Simulation summary

ZnInAl₃As₄Se (R3m) was studied in HSE06, where its volume equals 24 Å³/atom.

Cs₂SrCuBr₆ (P4/mmm) was studied in r2SCAN+rVV10, where its volume equals 35 Å³/atom.

Within r2SCAN+rVV10, LiCrBr₄ (P2/c) is found to have an energy of formation of -1.3 eV/atom.

Within HSE06, ZnCr₂SnO₆(112̄0) surface (R3) (O-terminated, with O, O and ZnCr₂Sn beneath, from the bulk band edges) is found to have a surface electron affinity of 3.7 eV.

Sr₂Ag₃AuGa₄ (P4̄m2) was studied in r2SCAN, where its colour CIELAB (L*) equals 88, its colour CIELAB (a*) equals -2, its colour CIELAB (b*) equals 6 and its colour CIELAB (C*) equals 6.

Tl₂GeSe₂S (C2/m) was studied in r2SCAN+rVV10 shifted to the HSE06 gap, where its refractive index at long wavelengths equals 2.85, its electronic permittivity equals 8.14, its refractive index at 589 nm equals 3.43, its birefringence at long wavelengths equals 0.285, its birefringence at 589 nm equals 0.657 and its onset of direct absorption at 1 per μm equals 2.14 eV.

Ta_W in WMo₂Cr (P4mm) (substitution level 1/8) was studied in PBEsol, where its substitution energy equals -0.5 eV.

Within r2SCAN, NaAlSi (P4/nmm) is found to have a plasma energy of 1.6 eV, a root mean square Fermi speed of 0.38 ×10⁶ m/s, a states of both spins at Fermi level of 0.14 per eV per atom, an electron phonon coupling lambda of 0.31, a transport electron phonon coupling of 0.42 and a phonon energy below which half of the transport coupling lies of 22 meV.

double perovskite Ca₂NiWO₆ was studied in r2SCAN+U, where its shear modulus equals 79 GPa and its Young's modulus equals 204 GPa.

CaB₂C₆ (Fmm2) was studied in r2SCAN+rVV10, where its volume equals 11 Å³/atom.

Within r2SCAN + spin-orbit coupling, Rb2WBr2F4 (I4/mmm) (remark: may be wrong, to judge by measurements) is found to have a magnetic anisotropy constant of -20.0 MJ/m³ and a magnetic anisotropy energy of -26 meV per magnetic atom.

Bi₄CuGeIr₇Te₃Se₈ (R3) (temperature: 600, bands: hse06, carriers: electrons, doping: 19) was studied in strained cells' levels (r2SCAN, without spin-orbit coupling), where its electrons' deformation potential equals 3.7 eV.